Computed values

## BaYb2CoO5 [Pnma, No. 62]
r²SCAN+U results
hole effective density of states (Nv) at 300 K: 1.6e+20 cm⁻³
valence-band separation Ev1 − Ev2 within the VBM spin channel: 0.00 eV
separation of the valence-band edges of the two spin channels: 0.25 eV

## BaSrCa2P2O [I4mm, No. 107], +1% uniaxial deformation along [001]
MACE-MPA-0 (machine-learned potential) results
volume per atom: 25.1 Å³ per atom

## Ca5Al6V4O24 [C2, No. 5]
HSE06 hybrid DFT results
formation energy per atom: -2.90 eV atom⁻¹

## SrCa3Te4 [Cmmm, No. 65], I_Te defect, Wyckoff position 4i (0, 0.25, 0), at the chemical potential limit that most favours the defect
r²SCAN+rVV10 with HSE06 band edges results
ΔEf(q = +1) with the Fermi energy at the VBM: -2.14 eV
ΔEf(q = 0) with the Fermi energy at the VBM: 0.13 eV

## RuIrCu [P4/nmm, No. 129]
HSE06 hybrid DFT results
calculated E_gap: 0.00 eV

## Ba2Mn2Ni4BeSiAs4 [I4/mmm, No. 139]
r2SCAN meta-GGA results
volume per atom: 18.0 Å³ per atom

## BeZn2S3 [Imm2, No. 44]
r²SCAN+D3(BJ)-ATM results
calculated minimum vertical band gap: 3.564 eV

## La3Rh8Pt [R-3m, No. 166]
r2SCAN meta-GGA results
resistivity × MFP, worst axis: 17.9 ×10⁻¹⁶ Ω m²

## Sr4CaO5 [I4/m, No. 87]
r2SCAN meta-GGA results
pressure derivative of the band gap: -3.9 meV/GPa
calculated change in band gap per unit volumetric strain: 0.38 eV
calculated volume deformation potential of the minimum direct band gap: 1.18 eV
B: 97.0 GPa

## Ca3Mn2CmO8 [P4mm, No. 99]
HSE06 hybrid DFT results
calculated Eg (one spin channel): 3.75 eV

## La3SbTe2 [Immm, No. 71]
r²SCAN+rVV10 results
PDOS(EF) of lanthanum 5d orbitals per eV per atom of La: 0.75
PDOS(EF) of lanthanum 4f orbitals per eV per atom of La: 0.16
PDOS(EF) of antimony 5s orbitals per eV per atom of Sb: 0.003
PDOS(EF) of antimony 5p orbitals per eV per atom of Sb: 0.085
PDOS(EF) of tellurium 5s orbitals per eV per atom of Te: 0.003
PDOS(EF) of tellurium 5p orbitals per eV per atom of Te: 0.063

## FePd2 [I4/mmm, No. 139]
PBEsol+DMFT at 600 K with a fixed double counting results
magnetic-ion character at the poorer band edge in DMFT, set to 0 if gapless or if a wide band determines the gap: 0.00 %
site-averaged persistent magnetic moment μ_Fe in DMFT: 2.89 Bohr magnetons

## Ag2MgAsSe4 [I-4, No. 82]
r²SCAN+rVV10 results
ħω_p (intraband, unscreened): 1.74 eV
smallest principal Drude plasma energy ħω_p: 0.92 eV
position of the lowest plasmon resonance: 0.59 eV
interband absorption edge: 0.72 eV
width of the transparency window above the plasmon: 0.14 eV
solar absorptance at zero transmittance: 73 %

## Ca3Sn(CN2)4 [R3m, No. 160]
r2SCAN meta-GGA results
formation energy per atom: -0.71 eV atom⁻¹

## buetschliite (K2Ca(CO3)2), conduction-band electrons
r²SCAN with spin–orbit coupling results
thermoelectric power at 300 K and a carrier density of 1e+18 cm⁻³: -472 uV/K
thermoelectric power at 300 K and a carrier density of 1e+19 cm⁻³: -278 uV/K
thermoelectric power at 300 K and a carrier density of 1e+20 cm⁻³: -112 uV/K
thermoelectric power at 300 K and a carrier density of 1e+21 cm⁻³: -48 uV/K

## V2C [P-3m1, No. 164]
r2SCAN meta-GGA results
ρ(300 K) for 8 nm × 8 nm wire (r2SCAN, SOC-corrected where applicable): 47.9 μΩ cm
Drude relaxation time at 300 K: 26.9 fs
Ziman resistivity ρe-ph at T = 77 K (r²SCAN plus SOC correction, if any): 1.88 μΩ cm
unscreened plasma frequency ωp from the r²SCAN functional: 2.75 eV
phonon-limited TCR at 300 K (r2SCAN, including any SOC correction): 0.439 % per K
resistivity anisotropy ρ_max/ρ_min (r2SCAN, with any spin-orbit correction): 1.22